DFT results

We ran PBEsol on SrRhO6I in P312 and found that its cell volume V (Z = 1) is 125.8 Å³. We ran r2SCAN on BaGe₂NbN₅ in P6₃mc, #186 and found that its unit cell volume (Z = 4) is 489.6 Å³.